First-principles data

compound & space group & theory & bulk modulus B [GPa] & shear modulus G [GPa] & Young's modulus (Y) [GPa] \\
\hline
Tc1 Y3 & #62 & r2SCAN & 59 & 27 & 71 \\